ordered In0.25Ga0.75P0.5As0.5 in P3m1; HSE06 hybrid DFT; calculated smallest valence-to-conduction band gap at the same k-point: 1.322 eV
Li3YBr6 in C2/c; r²SCAN+rVV10; hull distance: 5 meV atom⁻¹; cohesive energy (E_coh): 3.70 eV per atom; crystal density: 3.84 g cm⁻³
Cs3Bi2Cl9 (cesium nonachlorodibismuthate) in P-3m1; r²SCAN shifted to the HSE06 gap + SOC; n_o(589 nm): 2.06; refractive index along the c axis at 589 nm: 2.07
(001) In5IrPr surface in P4/mmm, terminated by 2 In over Ir; r2SCAN meta-GGA; work function: 4.08 eV
Ba3Pd4Zn7 in C2/m; r2SCAN meta-GGA; E_form: -0.45 eV per atom
CaF6MgZn in P-31c; r2SCAN meta-GGA; Ca RMS displacement per axis at 0 K: 0.048 Å; Mg RMS displacement per axis at 0 K: 0.052 Å; Zn RMS displacement per axis at 0 K: 0.043 Å; F RMS displacement per axis at 0 K: 0.063 Å
CaEu2MoO6 in P21/c; r2SCAN meta-GGA; Ca 3d partial density of states at the Fermi level per eV per Ca atom: 0.028; Eu 5d partial density of states at the Fermi level per eV per Eu atom: 0.026; Eu 4f partial density of states at the Fermi level per eV per Eu atom: 1.64; Mo 4d partial density of states at the Fermi level per eV per Mo atom: 0.39; O 2p partial density of states at the Fermi level per eV per O atom: 0.038
ordered Ta0.5Nb0.5SiN3 in Pm; r2SCAN meta-GGA; net magnetic moment μ: 0.00 μB per atom